Calculated properties

We ran HSEsol on NaBrO3 (P213) and found that its calculated bandgap energy is 6.49 eV. Experimentally, it has an optical gap of 4.85 eV (single crystal, fundamental absorption, indirect transitions, optical absorption).